## HfPt2Ga (P63/mmc)
BLYP results
unit cell volume (Z = 2): 146.5 Å³

## Sn3Si2C3 (Fmm2)
PBEsol results
volume of the unit cell: 543.6 Å³
number of atoms in the cell: 32
volume per atom: 16.99 Å³

## Th3Cu11 (Immm)
r2SCAN+rVV10 results
volume of the unit cell (28 atoms): 450.2 Å³

## CsBiFe2O5 (P2/c)
r2SCAN+U results
unit-cell volume (Z = 2): 284.2 Å³

## KAuNpSe3 (Cmcm)
r2SCAN+rVV10 results
unit cell volume (24 atoms): 639.4 Å³

## CsTlZnSiTe4 (C2/c)
HSE06 results
unit-cell volume (64 atoms): 2483 Å³

## CeN (Fm-3m)
r2SCAN+D4 results
volume of the unit cell: 129.8 Å³
number of atoms in the cell: 8
volume per atom: 16.23 Å³

## In3P2As (P3m1)
PBE results
unit cell volume: 166.7 Å³
number of atoms in the cell: 6